At the r2SCAN0 level, double perovskite WNiBa$_{2}$O$_{6}$ shows a θ$_{Debye}$ of 457 K.